{"formula": "Cd2Zn2S3Se", "sg": "Amm2", "xc": "Stillinger-Weber (force field)", "Hill shear modulus [GPa]": 34.95, "modulus of elasticity (Hill average) [GPa]": 89.62, "Poisson's ratio (Voigt–Reuss–Hill average)": 0.282, "polycrystalline longitudinal elastic wave velocity vl [km/s]": 4.904, "isotropic aggregate VS [km/s]": 2.702, "Debye temperature (elastic) [K]": 315.2}
{"formula": "W3Pt", "sg": "#223", "xc": "PET-OMat-S (machine-learned potential)", "Hill shear modulus [GPa]": 71.54, "modulus of elasticity (Hill average) [GPa]": 197.9, "elastic stiffness coefficient c11 [GPa]": 533.2, "elastic stiffness coefficient c12 [GPa]": 157.3, "elastic stiffness coefficient c44 [GPa]": 32.42, "Poisson's ratio (Voigt–Reuss–Hill average)": 0.383}
{"formula": "ZrSnPt2S8", "sg": "#12", "xc": "PET-OMat-S (machine-learned potential)", "Hill shear modulus [GPa]": 23.38, "modulus of elasticity (Hill average) [GPa]": 58.40, "Poisson's ratio (Voigt–Reuss–Hill average)": 0.249, "polycrystalline longitudinal elastic wave velocity vl [km/s]": 3.627, "isotropic aggregate VS [km/s]": 2.097, "Debye temperature (elastic) [K]": 246.2}
{"formula": "Cs3MnCl5", "sg": "#140", "xc": "HISS", "Hill shear modulus [GPa]": 6.68, "modulus of elasticity (Hill average) [GPa]": 16.84, "elastic stiffness coefficient c11 [GPa]": 16.91, "elastic stiffness coefficient c12 [GPa]": 7.22, "elastic stiffness coefficient c13 [GPa]": 9.62, "elastic stiffness coefficient c33 [GPa]": 19.86}
{"formula": "NaLaTe2", "sg": "#164", "xc": "PET-OMat-S (machine-learned potential)", "Hill shear modulus [GPa]": 12.95, "modulus of elasticity (Hill average) [GPa]": 33.18, "elastic stiffness coefficient c11 [GPa]": 49.98, "elastic stiffness coefficient c12 [GPa]": 18.77, "elastic stiffness coefficient c13 [GPa]": 12.30, "elastic stiffness coefficient c33 [GPa]": 42.37}
{"formula": "half-Heusler TaPtGa", "xc": "PET-OMAD-S (machine-learned potential)", "Hill shear modulus [GPa]": 66.23, "modulus of elasticity (Hill average) [GPa]": 177.2, "elastic stiffness coefficient c11 [GPa]": 244.3, "elastic stiffness coefficient c12 [GPa]": 151.3, "elastic stiffness coefficient c44 [GPa]": 83.91, "Poisson's ratio (Voigt–Reuss–Hill average)": 0.338}
{"formula": "Ca2STe", "sg": "R-3m", "xc": "DFT (r2SCAN)", "Hill shear modulus [GPa]": 33.04, "modulus of elasticity (Hill average) [GPa]": 80.87, "elastic stiffness coefficient c11 [GPa]": 89.58, "elastic stiffness coefficient c12 [GPa]": 25.78, "elastic stiffness coefficient c13 [GPa]": 30.89}
{"formula": "CsKRbIrH6", "sg": "#216", "xc": "PET-OMAD-S+D3(BJ) (machine-learned potential)", "Hill shear modulus [GPa]": 14.32, "modulus of elasticity (Hill average) [GPa]": 36.98, "maximum zone-centre phonon frequency ω_max of the modelled cell [cm-1]": 2131, "Poisson's ratio (Voigt–Reuss–Hill average)": 0.291, "polycrystalline longitudinal elastic wave velocity vl [km/s]": 3.130, "isotropic aggregate VS [km/s]": 1.700}
{"formula": "Ba2ScNaO4", "sg": "#123", "xc": "DFT-PBEsol", "Hill shear modulus [GPa]": 23.53, "modulus of elasticity (Hill average) [GPa]": 63.61, "elastic stiffness coefficient c11 [GPa]": 164.9, "elastic stiffness coefficient c12 [GPa]": 39.47, "elastic stiffness coefficient c13 [GPa]": 28.58}
{"formula": "Ce2NOCl", "sg": "#156", "xc": "SevenNet-l3i5 (machine-learned potential)", "Hill shear modulus [GPa]": 30.89, "modulus of elasticity (Hill average) [GPa]": 81.23, "elastic stiffness coefficient c11 [GPa]": 127.2, "elastic stiffness coefficient c12 [GPa]": 65.29, "elastic stiffness coefficient c13 [GPa]": 44.03, "elastic stiffness coefficient c33 [GPa]": 105.5}
{"formula": "ordered Ga0.8Al0.2P", "sg": "#82", "xc": "GFN1-xTB (tight binding)", "Hill shear modulus [GPa]": 37.26, "modulus of elasticity (Hill average) [GPa]": 94.79, "elastic stiffness coefficient c11 [GPa]": 111.8, "elastic stiffness coefficient c12 [GPa]": 44.26, "elastic stiffness coefficient c13 [GPa]": 51.96, "elastic stiffness coefficient c33 [GPa]": 104.1}
{"formula": "RbIBr6", "sg": "#166", "xc": "PET-MAD-S 1.6 (machine-learned potential)", "Hill shear modulus [GPa]": 4.86, "modulus of elasticity (Hill average) [GPa]": 12.60, "elastic stiffness coefficient c11 [GPa]": 12.37, "elastic stiffness coefficient c12 [GPa]": 5.93, "elastic stiffness coefficient c13 [GPa]": 11.80, "elastic stiffness coefficient c33 [GPa]": 24.99}
{"formula": "Mn5Fe", "sg": "#189", "xc": "MACE-MPA-0 (machine-learned potential)", "Hill shear modulus [GPa]": 81.09, "modulus of elasticity (Hill average) [GPa]": 218.2, "elastic stiffness coefficient c11 [GPa]": 367.9, "elastic stiffness coefficient c12 [GPa]": 196.9, "elastic stiffness coefficient c13 [GPa]": 143.5, "elastic stiffness coefficient c33 [GPa]": 414.6}
{"formula": "Zn2SnSiAs4", "sg": "P1", "xc": "PET-OMat-S (machine-learned potential)", "Hill shear modulus [GPa]": 31.25, "modulus of elasticity (Hill average) [GPa]": 78.89, "maximum zone-centre phonon frequency ω_max of the modelled cell [cm-1]": 377.4, "Poisson's ratio (Voigt–Reuss–Hill average)": 0.262, "polycrystalline longitudinal elastic wave velocity vl [km/s]": 4.442, "isotropic aggregate VS [km/s]": 2.522}
{"formula": "NaLiCuAs", "sg": "#40", "xc": "DFT-PBEsol", "Hill shear modulus [GPa]": 19.17, "modulus of elasticity (Hill average) [GPa]": 49.22, "Na2CuAs–Li2CuAs mixing energy (Cmcm endmembers as reference) [meV atom⁻¹]": 36.83, "Poisson's ratio (Voigt–Reuss–Hill average)": 0.284, "polycrystalline longitudinal elastic wave velocity vl [km/s]": 4.077, "isotropic aggregate VS [km/s]": 2.240}
{"formula": "K3TaSe3S", "sg": "#8", "xc": "PET-OMAD-S (machine-learned potential)", "Hill shear modulus [GPa]": 8.78, "modulus of elasticity (Hill average) [GPa]": 22.72, "Poisson's ratio (Voigt–Reuss–Hill average)": 0.294, "polycrystalline longitudinal elastic wave velocity vl [km/s]": 2.847, "isotropic aggregate VS [km/s]": 1.538, "Debye temperature (elastic) [K]": 161.5}
{"formula": "Co4NiAg3", "sg": "R-3m", "xc": "EAM (force field)", "Hill shear modulus [GPa]": 48.96, "modulus of elasticity (Hill average) [GPa]": 132.6, "elastic stiffness coefficient c11 [GPa]": 232.8, "elastic stiffness coefficient c12 [GPa]": 117.9, "elastic stiffness coefficient c13 [GPa]": 103.9, "elastic stiffness coefficient c33 [GPa]": 249.2}
{"formula": "ordered Cd0.75Hg0.25S0.25Te0.75", "sg": "#156", "xc": "PET-MAD-S 1.6+D3(BJ) (machine-learned potential)", "Hill shear modulus [GPa]": 9.97, "modulus of elasticity (Hill average) [GPa]": 27.81, "elastic stiffness coefficient c11 [GPa]": 59.18, "elastic stiffness coefficient c12 [GPa]": 37.92, "elastic stiffness coefficient c13 [GPa]": 32.44, "elastic stiffness coefficient c33 [GPa]": 74.01}
{"formula": "RaSr2Se3", "sg": "#164", "xc": "PET-MAD-S 1.6 (machine-learned potential)", "Hill shear modulus [GPa]": 25.45, "modulus of elasticity (Hill average) [GPa]": 62.97, "elastic stiffness coefficient c11 [GPa]": 71.23, "elastic stiffness coefficient c12 [GPa]": 22.05, "elastic stiffness coefficient c13 [GPa]": 26.14, "elastic stiffness coefficient c33 [GPa]": 68.03}
{"formula": "CsKS", "sg": "#62", "case": "lattice fixed to that of RbKS", "xc": "DFT-PBEsol", "Hill shear modulus [GPa]": 11.10, "modulus of elasticity (Hill average) [GPa]": 29.23, "Poisson's ratio (Voigt–Reuss–Hill average)": 0.317, "polycrystalline longitudinal elastic wave velocity vl [km/s]": 3.398, "isotropic aggregate VS [km/s]": 1.759}
{"formula": "La8Hg2Ag", "sg": "#12", "xc": "PET-MAD-S 1.6 (machine-learned potential)", "remark": "doubtful: it relaxed to a cell whose proportions differ from the given one's by over 8%", "Hill shear modulus [GPa]": 9.90, "modulus of elasticity (Hill average) [GPa]": 27.28, "Poisson's ratio (Voigt–Reuss–Hill average)": 0.378, "polycrystalline longitudinal elastic wave velocity vl [km/s]": 2.565, "isotropic aggregate VS [km/s]": 1.137, "Debye temperature (elastic) [K]": 120.4}
{"formula": "ordered ZnS0.125Se0.25Te0.625", "sg": "#25", "xc": "Stillinger-Weber (force field)", "Hill shear modulus [GPa]": 29.64, "modulus of elasticity (Hill average) [GPa]": 78.47, "Poisson's ratio (Voigt–Reuss–Hill average)": 0.324, "polycrystalline longitudinal elastic wave velocity vl [km/s]": 4.582, "isotropic aggregate VS [km/s]": 2.340, "Debye temperature (elastic) [K]": 263.8}
{"formula": "BaCaZnBi2", "sg": "#36", "xc": "DFT-PBEsol", "Hill shear modulus [GPa]": 20.63, "modulus of elasticity (Hill average) [GPa]": 51.73, "Poisson's ratio (Voigt–Reuss–Hill average)": 0.254, "polycrystalline longitudinal elastic wave velocity vl [km/s]": 3.019, "isotropic aggregate VS [km/s]": 1.735, "Debye temperature (elastic) [K]": 180.7}
{"formula": "Zn8Sn", "sg": "I4/mmm", "case": "on the lattice of Cu8Sn", "xc": "PET-OMat-S (machine-learned potential)", "Hill shear modulus [GPa]": 23.19, "modulus of elasticity (Hill average) [GPa]": 66.82, "elastic stiffness coefficient c11 [GPa]": 222.3, "elastic stiffness coefficient c12 [GPa]": 203.9, "elastic stiffness coefficient c13 [GPa]": 141.1, "elastic stiffness coefficient c33 [GPa]": 273.6}
{"formula": "Si3Ge2Sn", "sg": "#119", "xc": "PET-OMat-S (machine-learned potential)", "Hill shear modulus [GPa]": 39.96, "modulus of elasticity (Hill average) [GPa]": 99.38, "elastic stiffness coefficient c11 [GPa]": 123.8, "elastic stiffness coefficient c12 [GPa]": 24.96, "elastic stiffness coefficient c13 [GPa]": 45.41, "elastic stiffness coefficient c33 [GPa]": 102.1}
{"formula": "LaPtNi2Pd2", "sg": "#65", "xc": "MACE-MPA-0 (machine-learned potential)", "Hill shear modulus [GPa]": 56.05, "modulus of elasticity (Hill average) [GPa]": 147.1, "LaPtPd4–LaPtNi4 mixing energy (Cmmm endmembers as reference) [meV atom⁻¹]": 20.85, "Poisson's ratio (Voigt–Reuss–Hill average)": 0.312, "polycrystalline longitudinal elastic wave velocity vl [km/s]": 4.403, "isotropic aggregate VS [km/s]": 2.301}
{"formula": "Ga2AlAs2Sb", "sg": "#156", "xc": "GAM", "Hill shear modulus [GPa]": 33.22, "modulus of elasticity (Hill average) [GPa]": 80.93, "elastic stiffness coefficient c11 [GPa]": 94.67, "elastic stiffness coefficient c12 [GPa]": 29.47, "elastic stiffness coefficient c13 [GPa]": 17.22, "elastic stiffness coefficient c33 [GPa]": 113.5}
{"formula": "Ni2ZrTi", "sg": "P-1", "case": "4 + 4 superlattice", "xc": "PET-OMat-S (machine-learned potential)", "Hill shear modulus [GPa]": 35.73, "modulus of elasticity (Hill average) [GPa]": 98.88, "Poisson's ratio (Voigt–Reuss–Hill average)": 0.384, "polycrystalline longitudinal elastic wave velocity vl [km/s]": 5.218, "isotropic aggregate VS [km/s]": 2.265, "Debye temperature (elastic) [K]": 306.9}
{"formula": "scheelite-type LuVO4", "sg": "I41/a", "xc": "DFT (r2SCAN)", "Hill shear modulus [GPa]": 66.73, "modulus of elasticity (Hill average) [GPa]": 176.4, "elastic stiffness coefficient c11 [GPa]": 278.9, "elastic stiffness coefficient c12 [GPa]": 134.6, "elastic stiffness coefficient c13 [GPa]": 106.0}
{"formula": "InB3P2As2", "sg": "Amm2", "xc": "hybrid DFT (HSE06)", "Hill shear modulus [GPa]": 70.86, "modulus of elasticity (Hill average) [GPa]": 175.2, "Poisson's ratio (Voigt–Reuss–Hill average)": 0.236, "calculated Vickers hardness (empirical relation) [GPa]": 10.70, "polycrystalline longitudinal elastic wave velocity vl [km/s]": 6.641, "isotropic aggregate VS [km/s]": 3.903}
{"formula": "Co3Ti2Si", "sg": "#164", "xc": "PET-OMat-S (machine-learned potential)", "Hill shear modulus [GPa]": 89.65, "modulus of elasticity (Hill average) [GPa]": 230.8, "elastic stiffness coefficient c11 [GPa]": 311.4, "elastic stiffness coefficient c12 [GPa]": 119.1, "elastic stiffness coefficient c13 [GPa]": 117.8, "elastic stiffness coefficient c33 [GPa]": 295.4}
{"formula": "OsAlO4", "sg": "#14", "xc": "CHGNet 0.3.0 (machine-learned potential)", "Hill shear modulus [GPa]": 63.32, "modulus of elasticity (Hill average) [GPa]": 170.1, "Poisson's ratio (Voigt–Reuss–Hill average)": 0.343, "polycrystalline longitudinal elastic wave velocity vl [km/s]": 5.892, "isotropic aggregate VS [km/s]": 2.882, "Debye temperature (elastic) [K]": 444.2}